Computed values

- tetragonal V2Na2As2O (I4/mmm, tetragonal): r2SCAN linear response, mean field mean-field Néel temperature by linear response 1071 K
- tetragonal manganese telluride (P4/nmm, tetragonal), transition: Néel: PBE+U linear response, mean field mean-field Néel temperature by linear response 735 K